Within r2SCAN, Ni6Fe3Si3O16 (No. 5) is found to have a volume of the unit cell of 537.6 Å³ and a number of atoms in the cell of 56.

Within r²SCAN+U, BaFe2TiO6 (No. 8) is found to have a unit cell volume of 1242 Å³, a number of atoms in the cell of 100 and a volume per atom of 12.42 Å³.

Within RPBE, K3NaSn3Se8 (No. 125) is found to have a volume of the conventional unit cell of 1080 Å³, a number of formula units Z of 2 and a volume per atom of 36.00 Å³.

Na2MgGeS4 (No. 7) was studied in r²SCAN+rVV10, where its cell volume (16 atoms) equals 346.7 Å³.

Mn3Ni7Ge2 (I4/mmm) was studied in r2SCAN, where its unit cell volume (24 atoms) equals 283.0 Å³.

HfTi2O6 (No. 12) was studied in r2SCAN, where its unit cell volume equals 206.8 Å³ and its number of atoms in the cell equals 18.

Within PBEsol, HfZr3N4 (No. 123) is found to have a unit cell volume of 93.28 Å³ and a number of formula units Z of 1.

Within r2SCAN, HoIn (Pm-3m) is found to have a volume of the unit cell (Z = 1) of 51.60 Å³.

Within HSE06, Co4Ga3Ge (No. 123) (remark: doubtful) is found to have a cell volume of 95.24 Å³ and a number of formula units Z of 1.

Ho2Zn(SO4)2(TeO3)2 (No. 2) was studied in r2SCAN, where its unit-cell volume (21 atoms) equals 282.2 Å³.

Ta2IrAl3 (No. 194) was studied in PET-OMat-S (machine-learned potential), where its unit cell volume (12 atoms) equals 185.8 Å³.

Li3Ta2VO6 (Cmcm) was studied in r2SCAN, where its volume of the conventional unit cell (48 atoms) equals 434.9 Å³.

Within SevenNet-l3i5 (machine-learned potential), TaMoCo5Al (Amm2) is found to have a unit cell volume of 196.7 Å³ and a number of formula units Z of 2.

Within r²SCAN+rVV10, Ge3Se7 (No. 1) is found to have a unit cell volume (80 atoms) of 2188 Å³.

vanadium pentoxide (No. 166) was studied in PBE, where its volume of the conventional unit cell (hexagonal axes) equals 376.8 Å³, its number of formula units Z equals 3 and its volume per atom equals 17.94 Å³.

Within r2SCAN, BaPdAs2 (No. 63) is found to have a unit-cell volume (Z = 4) of 378.2 Å³ and a volume per atom of 23.64 Å³.

Within PBEsol, WZr4TiN6 (No. 99) is found to have a unit cell volume of 133.2 Å³ and a number of atoms in the cell of 12.

Within r2SCAN, LaNi4In (No. 65) is found to have a conventional cell volume (Z = 2) of 189.8 Å³ and a volume per atom of 15.82 Å³.

CsKTa2O6 (No. 12) was studied in r2SCAN, where its conventional cell volume equals 668.8 Å³ and its number of formula units Z equals 4.

Within r2SCAN, Sr2ErGa2 (P4/mbm) is found to have a cell volume V (10 atoms) of 304.9 Å³.

Within PBEsol, Ru8Ag (No. 139) is found to have a unit cell volume of 254.5 Å³ and a number of atoms in the cell of 18.

W2S3Te (No. 6) was studied in HSE06+D3, where its unit cell volume equals 119.1 Å³ and its number of formula units Z equals 1.

Within r²SCAN+SOC, MgRh2Ga (No. 225) is found to have a unit-cell volume (Z = 4) of 222.0 Å³.

molybdenum ditelluride (No. 187) was studied in rVV10, where its volume of the unit cell (Z = 3) equals 246.0 Å³.

In3Te2 (R-3m) was studied in r2SCAN, where its volume of the unit cell (hexagonal axes, 15 atoms) equals 464.2 Å³.

ordered In0.5Ga1.5S3 (No. 162) was studied in r²SCAN+rVV10, where its unit cell volume equals 196.9 Å³ and its number of atoms in the cell equals 10.

Within r2SCAN, TiPd4 (I4/m) is found to have a unit cell volume of 149.1 Å³, a number of formula units Z of 2 and a volume per atom of 14.91 Å³.

Within PBE, Sm3Ir4Ga4 (No. 71) is found to have a unit cell volume of 426.6 Å³, a number of formula units Z of 2 and a volume per atom of 19.39 Å³.

iron disilicide (No. 62) was studied in r2SCAN, where its volume of the unit cell (Z = 4) equals 148.3 Å³.

Within MEAM (force field), PtCu (No. 12) is found to have a unit cell volume of 108.9 Å³, a number of atoms in the cell of 8 and a volume per atom of 13.61 Å³.

Ba2Ag3BiSb4 (No. 115) was studied in r²SCAN+rVV10, where its volume of the conventional unit cell (Z = 1) equals 293.6 Å³.

Within r²SCAN+U, Y4CuFe2O12 (No. 2) is found to have a volume of the conventional unit cell (Z = 1) of 218.5 Å³.